{"formula": "HfSnS3 (hafnium tin sulfide)", "sg": "Pnma, No. 62", "case": "Sn(Hf) center", "xc": "r2SCAN+rVV10 with HSE06 band edges", "zero-phonon transition energy for hole capture by the q = -1 defect [eV]": 1.31, "lattice relaxation energy for hole capture by the -1 charge state [eV]": 0.43, "mean phonon energy ħω for hole capture at q = -1 [meV]": 28, "lower bound to the Huang-Rhys S factor for hole capture at a centre in charge state -1": 15.4, "ΔE_b (classical, nonradiative hole capture, q = -1) [eV]": 0.46, "luminescence peak if a centre of charge -1 captures a hole radiatively [eV]": 0.88}
{"formula": "γ-magnesium orthogermanate", "case": "O(i) center", "xc": "r2SCAN with HSE06 band edges", "remark": "further charges may be stable", "zero-phonon line (ZPL) for electron capture at q = +1 [eV]": 3.90, "relaxation energy E_rel (electron capture, initial charge +1) [eV]": 1.47, "mean phonon energy E_ph for capture of an electron by the +1 charge state [meV]": 81, "lower bound on the HR factor for electron capture at charge +1": 18.1, "classical CC-diagram barrier to nonradiative electron trapping by a defect of charge +1 [eV]": 1.01, "PL peak position for radiative electron capture by the +1 charge state [eV]": 2.44}